Computed values

V₂CrNi₉ (P4/mmm) by r²SCAN -> ΔE_hull 28 meV atom⁻¹, cohesion energy 4.68 eV atom⁻¹, electronic density of states at the Fermi level N(EF) 0.49 per eV per atom, γ_band 13.9 mJ/(mol K²), volumetric mass density 8.59 g/cm3
YZnSn₂ (P4/nmm) by r²SCAN -> vibrational entropy S_vib at T = 50 K 29.6 J/(mol K), vibrational entropy S_vib at T = 100 K 74.0 J/(mol K), vibrational entropy S_vib at T = 200 K 134.8 J/(mol K), vibrational entropy S_vib at T = 298 K 173.2 J/(mol K), vibrational entropy S_vib at T = 600 K 241.6 J/(mol K), vibrational entropy S_vib at T = 1000 K 292.4 J/(mol K)